Calculated properties

| Compound | Space group | Method | Result |
|---|---|---|---|
| L12 YPt3 | Pm-3m, No. 221 | DFT (PBEsol) | unit cell volume 66.98 Å³; number of atoms in the cell 4 |
| cesium iron oxide Cs2FeO4 | Pnma, No. 62 | r2SCAN+U | unit cell volume 587.4 Å³; number of formula units Z 4 |